Calculations on Ta6W3Mo (P21/m) with r2SCAN yield a states at the Fermi level per eV per atom of its element (Ta 5d) of 0.75, a states at the Fermi level per eV per atom of its element (W 5d) of 0.76 and a states at the Fermi level per eV per atom of its element (Mo 4d) of 0.70.